First-principles data

Compound; Space group; Method; Theoretical E_g^dir [eV]
NbCrCaSrO6; Pc, No. 7; HSE06; 3.97